Simulation summary

Task: estimate the r²SCAN+U result for Ba3NiTa2O9 (space group P-3m1, #164) (300 K).
Answer: lattice thermal conductivity κ_L of an individual 100 nm crystallite along the a axis 4.6 W/mK, lattice contribution to the thermal conductivity along b within one grain of size 100 nm 4.6 W/mK and lattice thermal conductivity along the c axis within a single 100 nm grain 3.7 W/mK

Q: What does r²SCAN+rVV10 give for RbGaSbH (space group P3m1, #156) (300 K)?
A: The lattice thermal conductivity κ_L of an individual 100 nm crystallite along the a axis is 3.2 W/mK, the lattice contribution to the thermal conductivity along b within one grain of size 100 nm is 3.2 W/mK and the lattice thermal conductivity along the c axis within a single 100 nm grain is 2.1 W/mK.

Q: What does r²SCAN+rVV10 give for BaZnMnTe3 (space group Cmcm) (at 300 K)?
A: The lattice thermal conductivity κ_L of an individual 100 nm crystallite along the a axis is 1.2 W/mK, the lattice contribution to the thermal conductivity along b within one grain of size 100 nm is 0.55 W/mK and the lattice thermal conductivity along the c axis within a single 100 nm grain is 0.50 W/mK.

Q: What does r2SCAN meta-GGA give for Na3Ca3GaP4 (space group P6_3mc, #186) (600 K)?
A: The lattice thermal conductivity κ_L of an individual 100 nm crystallite along the a axis is 0.97 W/mK, the lattice contribution to the thermal conductivity along b within one grain of size 100 nm is 0.97 W/mK and the lattice thermal conductivity along the c axis within a single 100 nm grain is 0.99 W/mK.

Q: What does r2SCAN meta-GGA give for LaTeF (space group P6_3/mmc, #194) (600 K)?
A: The lattice thermal conductivity κ_L of an individual 100 nm crystallite along the a axis is 1.7 W/mK, the lattice contribution to the thermal conductivity along b within one grain of size 100 nm is 1.7 W/mK and the lattice thermal conductivity along the c axis within a single 100 nm grain is 2.0 W/mK.

Task: estimate the r²SCAN+rVV10 result for SiAsS (space group P-1, #2) (300 K).
Answer: lattice thermal conductivity κ_L of an individual 100 nm crystallite along the a axis 4.6 W/mK, lattice contribution to the thermal conductivity along b within one grain of size 100 nm 10 W/mK and lattice thermal conductivity along the c axis within a single 100 nm grain 2.5 W/mK

Q: What does r²SCAN+U give for NiScGaO4 (space group Imma) (at 600 K)?
A: The lattice thermal conductivity κ_L of an individual 100 nm crystallite along the a axis is 6.5 W/mK, the lattice contribution to the thermal conductivity along b within one grain of size 100 nm is 8.2 W/mK and the lattice thermal conductivity along the c axis within a single 100 nm grain is 6.5 W/mK.

Q: What does r2SCAN meta-GGA give for Y(CN2)F (space group P2_1/m, #11) (600 K)?
A: The lattice thermal conductivity κ_L of an individual 100 nm crystallite along the a axis is 3.0 W/mK, the lattice contribution to the thermal conductivity along b within one grain of size 100 nm is 3.1 W/mK and the lattice thermal conductivity along the c axis within a single 100 nm grain is 2.4 W/mK.

Task: estimate the r²SCAN+rVV10 result for K2AgP (space group Cmcm, #63) (300 K).
Answer: lattice thermal conductivity κ_L of an individual 100 nm crystallite along the a axis 1.5 W/mK, lattice contribution to the thermal conductivity along b within one grain of size 100 nm 1.3 W/mK and lattice thermal conductivity along the c axis within a single 100 nm grain 2.0 W/mK

Q: What does r2SCAN meta-GGA give for YAlGeO5 (space group Pbam, #55) (300 K)?
A: The lattice thermal conductivity κ_L of an individual 100 nm crystallite along the a axis is 5.4 W/mK, the lattice contribution to the thermal conductivity along b within one grain of size 100 nm is 7.0 W/mK and the lattice thermal conductivity along the c axis within a single 100 nm grain is 7.7 W/mK.

Task: estimate the r2SCAN meta-GGA result for BaCuP (space group P-6m2, #187) (600 K).
Answer: lattice thermal conductivity κ_L of an individual 100 nm crystallite along the a axis 1.4 W/mK, lattice contribution to the thermal conductivity along b within one grain of size 100 nm 1.4 W/mK and lattice thermal conductivity along the c axis within a single 100 nm grain 1.9 W/mK

Task: estimate the r2SCAN meta-GGA result for Li4As2O7 (space group P-1) (at 600 K).
Answer: lattice thermal conductivity κ_L of an individual 100 nm crystallite along the a axis 2.6 W/mK, lattice contribution to the thermal conductivity along b within one grain of size 100 nm 2.6 W/mK and lattice thermal conductivity along the c axis within a single 100 nm grain 2.5 W/mK